r²SCAN predicts that the (100) monoclinic SnGa3Pd4 surface (P21, no. 4) (slab: large) has an energy of carbon adsorption with the regularized-restored SCAN (r²SCAN) functional of 4.21 eV, a CH3 adsorption energy (r2SCAN) of 0.81 eV and an E_ads(C) − E_ads(CH3) (r²SCAN) of 3.40 eV.